Simulation summary

Formula; Symmetry; Method; ⟨d⟩ from the Zn site to its 4 NNs [Å]
monoclinic Cu4Zn2SiGeS8; Pm; HSE06; 2.363